Calculated properties

Task: estimate the DFT-HSE06 result for Ba3Fe2ScO8 [P2/c, No. 13].
Answer: calculated band gap E_g 0.14 eV

Q: What does DFT-r2SCAN give for Nd2AlO3N [I4mm, No. 107] (T = 600 K)?
A: The lattice thermal conductivity κ_L in the a direction is 4.7 W/mK, the lattice thermal conductivity along the b axis is 4.7 W/mK and the lattice thermal conductivity along the c axis is 3.8 W/mK.

Task: estimate the HSE06 + SOC result for p-type conduction in Hf2Ni2GaSb [I-42d, No. 122].
Answer: maximum S²σ/τ at 300 K 16 ×10¹⁰ W/(m K² s), maximum S²σ/τ at 600 K 40 ×10¹⁰ W/(m K² s) and maximum S²σ/τ at 900 K 58 ×10¹⁰ W/(m K² s)

Q: What does DFT-r2SCAN give for Rh7Zn [Fm-3m, No. 225]?
A: The ε_2^inter(0.5 eV) is 170, the ε_2^inter(0.75 eV) is 84, the ε_2^inter(1 eV) is 62, the ε_2^inter(1.25 eV) is 52, the ε_2^inter(1.5 eV) is 39 and the ε_2^inter(2 eV) is 20.

Q: What does PET-OMat-S+D3(BJ) (machine-learned potential) give for As3PSe6 [Pm, No. 6]?
A: The formation energy from the elements is -0.09 eV per atom.

Q: What does DFT-PBEsol give for ThPa3C4 [Cmmm]?
A: The bulk modulus K is 168 GPa.

Task: estimate the DFT-r2SCAN result for a (221)-oriented surface of BeSnAsP [Cc, No. 9].
Answer: specific surface energy 0.94 J/m2

Q: What does DFT-r2SCAN give for Ba2NiGe3 [Fmmm]?
A: The elastic stiffness constant C44 is 28.5 GPa, the elastic stiffness constant C55 is 37.2 GPa and the elastic stiffness constant C66 is 27.8 GPa.